{"formula": "monoclinic C6H6Au2N4Sn", "sg": "C2/c", "xc": "r2SCAN+rVV10", "number of electrons in occupied 5d states per Au atom": 9.5, "occupied Au 5d band center relative to the valence band maximum [eV]": -3.18, "number of electrons in occupied 5s states per Sn atom": 1.0, "occupied Sn 5s band center relative to the valence band maximum [eV]": -7.19, "number of electrons in occupied 5p states per Sn atom": 1.3, "occupied Sn 5p band center relative to the valence band maximum [eV]": -4.84}